Calculated properties

## orthorhombic K$_2$PdAs$_2$ in Cmcm
r²SCAN results
cell volume: 565.2 Å³
number of atoms in the cell: 20